DFT results

Ba4Sn11NbO16 in Pm, No. 6 by r2SCAN -> calculated band gap 0.56 eV
Cs2NaNpF6 in Fm-3m, No. 225 by r2SCAN+U -> energy above hull 6 meV/atom, density 5.41 g/cm³
CaZnGeS4 in I-4, No. 82 by PET-OMat-S+D3(BJ) (machine-learned potential) -> lowest optical phonon at the zone centre (negative if imaginary) 98.04 cm⁻¹
TiO2 in C2/m, No. 12, temperature: 300 by r2SCAN -> lattice thermal conductivity in its best direction at 300 K by the Boltzmann equation in r2SCAN 9.93 W/(m K), mean lattice thermal conductivity with one isotope of each element at 300 K by the Boltzmann equation in r2SCAN 7.08 W/(m K), share of the heat-carrying phonons' scattering that is by four-phonon collisions at 300 K by the Boltzmann equation in r2SCAN 7.6 %, free path beyond which half of the heat is carried at 300 K by the Boltzmann equation in r2SCAN 50.6 nm, lattice thermal conductivity along a at 300 K by the Boltzmann equation in r2SCAN 3.71 W/(m K), lattice thermal conductivity along b at 300 K by the Boltzmann equation in r2SCAN 9.93 W/(m K); vs measured: TiO2 (tetragonal): thermal conductivity 8.4 W/(m K) (single crystal, in the basal plane, 298 K)
Sr2Pt2Zn3 in C2/m, No. 12 by r2SCAN -> shear modulus 29.6 GPa, Young's modulus 77.5 GPa, Poisson ratio 0.31, density 8.34 g/cm³, hydrostatic bulk modulus 65.7 GPa, universal anisotropy index 1.1
K3Nb8O21 in P6_3/mcm, No. 193 by r2SCAN -> free path beyond which half of the heat is carried at 300 K by the Boltzmann equation in r2SCAN 12.0 nm, share of the heat-carrying phonons' scattering that is by four-phonon collisions at 300 K by the Boltzmann equation in r2SCAN 14.9 %
roterbärite (BiCuPdSe3), Mg_Cu, Δμ at the growth limit of lowest defect ΔHf by r2SCAN with HSE06 band edges (remark: further charges may be stable) -> formation energy with Fermi level in mid gap 0.45 eV
chalcostibite CuSbS2, Sb_Cu by r2SCAN+rVV10 with HSE06 band edges (remark: further charges may be stable) -> zero phonon line (hole capture at charge 0) 0.92 eV, relaxation energy (hole capture at charge 0) 0.20 eV, mean phonon energy (hole capture at charge 0) 22 meV, lower bound on the Huang Rhys factor (hole capture at charge 0) 9.1, classical barrier to nonradiative capture (hole capture at charge 0) 0.67 eV, emission peak if radiative (hole capture at charge 0) 0.73 eV
(010) BiSbO3 surface in Pnnm, No. 58, Bi-terminated, with O beneath, from the bulk band edges by HSE06 -> surface electron affinity 1.56 eV
ScZnGaAl in Pmmm, No. 47 by SevenNet-l3i5 (machine-learned potential) -> bulk modulus 76 GPa
Hf2TiNi in P4/mmm by PBEsol -> energy of formation -0.21 eV/atom
CsDyMnBr6 in P312 by r2SCAN+U+rVV10 -> electron density of states mass 1.4 m_e, effective density of conduction states at 300 K 4.1e+19 per cm³, distance to the next conduction band of its spin 0.03 eV, distance to the conduction bottom of the other spin 0.06 eV, hole mass 7.5 m_e, hole density of states mass 6.5 m_e